{"formula": "(010) strontium peroxide surface", "sg": "Pnma, #62", "case": "SrO2 termination above SrO2", "xc": "r2SCAN", "outer atoms move out from slab middle (Sr) [Å]": -0.08, "outer atoms move out from slab middle (O) [Å]": -0.02}